Simulation summary

| crystal | symmetry | system | theory | result |
|---|---|---|---|---|
| Ti2InN | P63/mmc | spin-orbit: if heavy | r²SCAN with the coupling to phonons | Sommerfeld coefficient γ (r2SCAN, SOC-corrected where applicable) 7.32 mJ/(mol K²) |
| cubic TaTi7N8 | Fm-3m, #225 | - | Eliashberg theory (on r²SCAN's linear response, with PBEsol's spin-orbit correction) | Sommerfeld coefficient γ (r2SCAN, SOC-corrected where applicable) 30.27 mJ/(mol K²); anisotropic Eliashberg Tc (r2SCAN, with any spin-orbit correction) 17.3 K; electron-phonon interaction constant λ 0.94; superconducting critical temperature Tc from the isotropic Eliashberg equations 16.8 K; relative spread of the superconducting gap over the Fermi surface (r2SCAN, with any SOC correction) 35 %; intrinsic London penetration depth from r²SCAN, with any correction for spin-orbit coupling 36 nm |
| tetragonal VHfSi | P4/nmm, #129 | - | Eliashberg theory (on r²SCAN's linear response, with PBEsol's spin-orbit correction) | Sommerfeld coefficient γ (r2SCAN, SOC-corrected where applicable) 3.06 mJ/(mol K²); anisotropic Eliashberg Tc (r2SCAN, with any spin-orbit correction) 0.0 K; electron-phonon interaction constant λ 0.18; superconducting critical temperature Tc from the isotropic Eliashberg equations 0.0 K; λ⟨ω²⟩ (r2SCAN, with any SOC correction) 167 meV²; r2SCAN logarithmically averaged phonon energy ħω_log, with the spin-orbit coupling correction if any 25.1 meV |
| tetragonal HfSiTe | P4/nmm, #129 | - | Eliashberg theory (on r²SCAN's linear response, with PBEsol's spin-orbit correction) | Sommerfeld coefficient γ (r2SCAN, SOC-corrected where applicable) 1.81 mJ/(mol K²); anisotropic Eliashberg Tc (r2SCAN, with any spin-orbit correction) 0.0 K; λep (r2SCAN, with any SOC correction) 0.20; r2SCAN superconducting transition temperature from isotropic Eliashberg theory including any spin-orbit correction 0.0 K; twice the first moment of the Eliashberg function α²F(ω) 159 meV²; r2SCAN logarithmically averaged phonon energy ħω_log, with the spin-orbit coupling correction if any 22.0 meV |
| monoclinic RhMg11La | C2/m, #12 | - | r²SCAN with the coupling to phonons | Sommerfeld coefficient γ (r2SCAN, SOC-corrected where applicable) 20.32 mJ/(mol K²) |